Calculated properties

| Formula | Space group | Theory | Unit cell volume [Å³] | Number of formula units Z | Volume per atom [Å³] |
|---|---|---|---|---|---|
| Rb2LiSbCl6 | Fm-3m | r2SCAN+rVV10 | 1090 | 4 | 27.25 |